Computed values

With r2SCAN+D3(BJ), we obtain for SbS2 [C2/m] a shortest distance from S to its first shell of neighbours of 2.061 Å and a longest distance from S to its first shell of neighbours of 2.721 Å.